[r²SCAN+U] Bi2MnTiO6 (space group R3), at 300 K: a-axis κph within one 100 nm crystallite = 2.0 W/(m K), κL along b in a single 100 nm grain = 2.0 W/(m K), c-axis lattice thermal conductivity of a single 100 nm grain = 1.6 W/(m K)
[r2SCAN] MgAuF5 (space group P-1, No. 2), temperature: 300 K: a-axis κph within one 100 nm crystallite = 4.3 W/(m K), κL along b in a single 100 nm grain = 3.7 W/(m K), c-axis lattice thermal conductivity of a single 100 nm grain = 3.8 W/(m K)
[r2SCAN] ordered Hf0.875Zr0.125O2 (space group P-1, No. 2), temperature: 300 K: a-axis κph within one 100 nm crystallite = 6.3 W/(m K), κL along b in a single 100 nm grain = 6.3 W/(m K), c-axis lattice thermal conductivity of a single 100 nm grain = 6.1 W/(m K)
[r²SCAN+rVV10] Bi2MnSe4 (space group C2/m, No. 12), temperature: 300 K: a-axis κph within one 100 nm crystallite = 0.78 W/(m K), κL along b in a single 100 nm grain = 1.4 W/(m K), c-axis lattice thermal conductivity of a single 100 nm grain = 0.48 W/(m K)
[r2SCAN] TmPO4 (space group I41/amd, No. 141), temperature: 600 K: a-axis κph within one 100 nm crystallite = 4.9 W/(m K), κL along b in a single 100 nm grain = 4.9 W/(m K), c-axis lattice thermal conductivity of a single 100 nm grain = 6.2 W/(m K)
[r2SCAN] SrSi7P10 (space group P1, No. 1), temperature: 600 K: a-axis κph within one 100 nm crystallite = 1.1 W/(m K), κL along b in a single 100 nm grain = 0.97 W/(m K), c-axis lattice thermal conductivity of a single 100 nm grain = 0.91 W/(m K)
[r2SCAN] BaZnSi3O8 (space group P-1, No. 2), temperature: 300 K: a-axis κph within one 100 nm crystallite = 1.2 W/(m K), κL along b in a single 100 nm grain = 1.9 W/(m K), c-axis lattice thermal conductivity of a single 100 nm grain = 1.2 W/(m K)
[r2SCAN] La2ScCrS6 (space group P21/c, No. 14), temperature: 300 K: a-axis κph within one 100 nm crystallite = 1.6 W/(m K), κL along b in a single 100 nm grain = 2.0 W/(m K), c-axis lattice thermal conductivity of a single 100 nm grain = 2.1 W/(m K)
[r2SCAN] Zn2PdO4 (space group P4122, No. 91), temperature: 300 K: a-axis κph within one 100 nm crystallite = 6.1 W/(m K), κL along b in a single 100 nm grain = 6.1 W/(m K), c-axis lattice thermal conductivity of a single 100 nm grain = 6.9 W/(m K)
[r²SCAN+rVV10] Ba2HOAt (space group C2/m), at 300 K: a-axis κph within one 100 nm crystallite = 0.81 W/(m K), κL along b in a single 100 nm grain = 1.9 W/(m K), c-axis lattice thermal conductivity of a single 100 nm grain = 0.72 W/(m K)
[r2SCAN] CaInAlS4 (space group Cmcm, No. 63), temperature: 600 K: a-axis κph within one 100 nm crystallite = 1.7 W/(m K), κL along b in a single 100 nm grain = 1.2 W/(m K), c-axis lattice thermal conductivity of a single 100 nm grain = 2.4 W/(m K)
[r2SCAN] YbAsO4 (space group I41/amd), at 300 K: a-axis κph within one 100 nm crystallite = 5.4 W/(m K), κL along b in a single 100 nm grain = 5.4 W/(m K), c-axis lattice thermal conductivity of a single 100 nm grain = 6.8 W/(m K)
[r2SCAN] In4Sn3O12 (space group P1), at 300 K: a-axis κph within one 100 nm crystallite = 2.4 W/(m K), κL along b in a single 100 nm grain = 2.3 W/(m K), c-axis lattice thermal conductivity of a single 100 nm grain = 2.3 W/(m K)
[r2SCAN] Ca7SnN6 (space group Ibam, No. 72), temperature: 300 K: a-axis κph within one 100 nm crystallite = 2.3 W/(m K), κL along b in a single 100 nm grain = 2.5 W/(m K), c-axis lattice thermal conductivity of a single 100 nm grain = 2.1 W/(m K)
[r²SCAN+rVV10] CuGaGeTe4 (space group I-4, No. 82), temperature: 300 K: a-axis κph within one 100 nm crystallite = 3.0 W/(m K), κL along b in a single 100 nm grain = 3.0 W/(m K), c-axis lattice thermal conductivity of a single 100 nm grain = 2.5 W/(m K)
[r2SCAN] Ca3Ga2P4 (space group Pnnm, No. 58), temperature: 600 K: a-axis κph within one 100 nm crystallite = 0.98 W/(m K), κL along b in a single 100 nm grain = 1.2 W/(m K), c-axis lattice thermal conductivity of a single 100 nm grain = 2.3 W/(m K)
[r2SCAN] B2SeS2 (space group I41md, No. 109), temperature: 300 K: a-axis κph within one 100 nm crystallite = 7.8 W/(m K), κL along b in a single 100 nm grain = 7.8 W/(m K), c-axis lattice thermal conductivity of a single 100 nm grain = 6.8 W/(m K)
[r²SCAN+rVV10] P-AuBr, temperature: 300 K: a-axis κph within one 100 nm crystallite = 1.0 W/(m K), κL along b in a single 100 nm grain = 1.0 W/(m K), c-axis lattice thermal conductivity of a single 100 nm grain = 0.23 W/(m K)
[r2SCAN] V3AsTe3 (space group P63/m, No. 176), temperature: 300 K: a-axis κph within one 100 nm crystallite = 1.7 W/(m K), κL along b in a single 100 nm grain = 1.7 W/(m K), c-axis lattice thermal conductivity of a single 100 nm grain = 3.6 W/(m K)
[r²SCAN+U] Ni2V2O7 (space group P21/c, No. 14), temperature: 600 K: a-axis κph within one 100 nm crystallite = 3.0 W/(m K), κL along b in a single 100 nm grain = 3.3 W/(m K), c-axis lattice thermal conductivity of a single 100 nm grain = 3.0 W/(m K)
[r²SCAN+U] AlCrW2O8 (space group P2/c, No. 13), temperature: 300 K: a-axis κph within one 100 nm crystallite = 6.9 W/(m K), κL along b in a single 100 nm grain = 5.5 W/(m K), c-axis lattice thermal conductivity of a single 100 nm grain = 5.8 W/(m K)
[r2SCAN] Ti2Pt2InSb (space group I-42d), at 600 K: a-axis κph within one 100 nm crystallite = 3.8 W/(m K), κL along b in a single 100 nm grain = 3.8 W/(m K), c-axis lattice thermal conductivity of a single 100 nm grain = 3.7 W/(m K)
[r2SCAN] PON (space group I212121, No. 24), temperature: 300 K: a-axis κph within one 100 nm crystallite = 30 W/(m K), κL along b in a single 100 nm grain = 36 W/(m K), c-axis lattice thermal conductivity of a single 100 nm grain = 27 W/(m K)
[r²SCAN+rVV10] Ba2YAlS5 (space group Cmc21), at 600 K: a-axis κph within one 100 nm crystallite = 2.0 W/(m K), κL along b in a single 100 nm grain = 0.58 W/(m K), c-axis lattice thermal conductivity of a single 100 nm grain = 0.82 W/(m K)
[r2SCAN] ZnV2O6 (space group P-1, No. 2), temperature: 300 K: a-axis κph within one 100 nm crystallite = 2.6 W/(m K), κL along b in a single 100 nm grain = 2.5 W/(m K), c-axis lattice thermal conductivity of a single 100 nm grain = 2.9 W/(m K)
[r2SCAN] La6MoO12 (space group R-3, No. 148), temperature: 600 K: a-axis κph within one 100 nm crystallite = 1.5 W/(m K), κL along b in a single 100 nm grain = 1.5 W/(m K), c-axis lattice thermal conductivity of a single 100 nm grain = 1.7 W/(m K)
[r2SCAN] NaSi3BO8 (space group P-1), at 300 K: a-axis κph within one 100 nm crystallite = 3.2 W/(m K), κL along b in a single 100 nm grain = 3.0 W/(m K), c-axis lattice thermal conductivity of a single 100 nm grain = 3.0 W/(m K)
[r2SCAN] PbZrS3 (space group Pnma, No. 62), temperature: 300 K: a-axis κph within one 100 nm crystallite = 0.44 W/(m K), κL along b in a single 100 nm grain = 2.2 W/(m K), c-axis lattice thermal conductivity of a single 100 nm grain = 0.38 W/(m K)
[r²SCAN+rVV10] La3CuGeSe7 (space group P63, No. 173), temperature: 300 K: a-axis κph within one 100 nm crystallite = 1.1 W/(m K), κL along b in a single 100 nm grain = 1.1 W/(m K), c-axis lattice thermal conductivity of a single 100 nm grain = 1.4 W/(m K)
[r2SCAN] Ba2P2O7 (space group Pnma), at 300 K: a-axis κph within one 100 nm crystallite = 1.2 W/(m K), κL along b in a single 100 nm grain = 1.3 W/(m K), c-axis lattice thermal conductivity of a single 100 nm grain = 0.89 W/(m K)
[r²SCAN+rVV10] ordered Rb0.5Li0.5CeS2 (space group Cmcm, No. 63), temperature: 600 K: a-axis κph within one 100 nm crystallite = 1.4 W/(m K), κL along b in a single 100 nm grain = 0.77 W/(m K), c-axis lattice thermal conductivity of a single 100 nm grain = 0.84 W/(m K)
[r2SCAN] BeSiAsP (space group I212121, No. 24), temperature: 300 K: a-axis κph within one 100 nm crystallite = 25 W/(m K), κL along b in a single 100 nm grain = 26 W/(m K), c-axis lattice thermal conductivity of a single 100 nm grain = 17 W/(m K)